First-principles data

1. InGaZnO₄ (P2/m), vacancy–Si defect pair (V_Ga–Si_Ga), ordered arrangement of the alloy atoms: hybrid DFT (HSE06) (remark: Si_Ga–v_Ga can rearrange into a lower defect) metastable transition level ε(0/-1) measured from the VBM 1.28 eV, metastable transition level ε(0/-1) measured down from the CBM 1.70 eV, metastable transition level ε(-1/-2) measured from the VBM 1.37 eV, metastable transition level ε(-1/-2) measured down from the CBM 1.61 eV
2. baddeleyite-type HfO₂, Mg–F defect pair (Mg_Hf–F_O): hybrid DFT (HSE06) metastable transition level ε(0/-1) measured from the VBM 0.75 eV, metastable transition level ε(0/-1) measured down from the CBM 4.94 eV
3. α-quartz SiO₂, K–S defect pair (Kᵢ–S_O): hybrid DFT (HSE06) (remark: S_O–K_i(+1) is lower with its parts further apart; the host may rearrange around S_O–K_i(0)) metastable transition level ε(+1/0) measured from the VBM 7.10 eV, metastable transition level ε(+1/0) measured down from the CBM 0.68 eV
4. α-Al₂O₃ (R3̄c), Ti–F defect pair (Ti_Al–F_O): hybrid DFT (HSE06) metastable transition level ε(0/-1) measured from the VBM 7.75 eV, metastable transition level ε(0/-1) measured down from the CBM 0.36 eV, metastable transition level ε(-1/-2) measured from the VBM 7.30 eV, metastable transition level ε(-1/-2) measured down from the CBM 0.81 eV
5. monoclinic ZrO2 (P21/c), Ca on Zr's site next to Ga on Zr's site: hybrid DFT (HSE06) (remark: the host may rearrange around Ca_Zr–Ga_Zr(-1); a level of Ca_Zr–Ga_Zr may be missing) metastable transition level ε(-1/-2) measured from the VBM 2.07 eV, metastable transition level ε(-1/-2) measured down from the CBM 3.14 eV
6. rutile TiO₂, vacancy–vacancy defect pair (V_Ti–V_O): DFT (r2SCAN) (remark: sensitive to the host's soft mode; the host may rearrange around v_O–v_Ti(+1); the host may rearrange around v_O–v_Ti(0)) metastable transition level ε(+1/0) measured from the VBM 0.82 eV